double perovskite Ba2ScSbO6 by r²SCAN -> max. principal κ_L (300 K, BTE, r2SCAN) 8.98 W/m-K
MgCdO2 (Pna21), temperature: 300 by r²SCAN -> max. principal κ_L (300 K, BTE, r2SCAN) 12.00 W/m-K, directionally averaged lattice thermal conductivity κ_l at room temperature for a monoisotopic composition (Peierls–Boltzmann equation, r2SCAN) 11.77 W/m-K, four-phonon scattering fraction for heat-carrying modes at room temperature from the Boltzmann transport equation with r2SCAN 8.6 %, mean free path above which phonons carry half of the heat at room temperature (Boltzmann transport, r²SCAN) 108.7 nm, aa component of the lattice thermal conductivity tensor at room temperature (BTE with r2SCAN force constants) 10.23 W/m-K, BTE-calculated b-direction phonon thermal conductivity κ_ph at room temperature in r2SCAN 11.52 W/m-K
Co4Sn6Te3S3 (R3) by r²SCAN -> max. principal κ_L (300 K, BTE, r2SCAN) 2.87 W/m-K
Zn2Si2SbAs3 (C2, monoclinic) by r²SCAN -> max. principal κ_L (300 K, BTE, r2SCAN) 17.44 W/m-K
RbKSnSi3As6 (C2/c), temperature: 300 by r²SCAN -> max. principal κ_L (300 K, BTE, r2SCAN) 0.85 W/m-K, directionally averaged lattice thermal conductivity κ_l at room temperature for a monoisotopic composition (Peierls–Boltzmann equation, r2SCAN) 0.64 W/m-K, four-phonon scattering fraction for heat-carrying modes at room temperature from the Boltzmann transport equation with r2SCAN 23.7 %, mean free path above which phonons carry half of the heat at room temperature (Boltzmann transport, r²SCAN) 3.4 nm, aa component of the lattice thermal conductivity tensor at room temperature (BTE with r2SCAN force constants) 0.85 W/m-K, BTE-calculated b-direction phonon thermal conductivity κ_ph at room temperature in r2SCAN 0.79 W/m-K
GaTaO4 (C2/m, monoclinic) by r²SCAN -> max. principal κ_L (300 K, BTE, r2SCAN) 11.54 W/m-K
wurtzstannite Cu2CdGeS4 by r²SCAN -> max. principal κ_L (300 K, BTE, r2SCAN) 4.86 W/m-K
Rb2MgTe2 (Ibam) by r2SCAN+rVV10 -> max. principal κ_L (300 K, BTE, r2SCAN) 1.17 W/m-K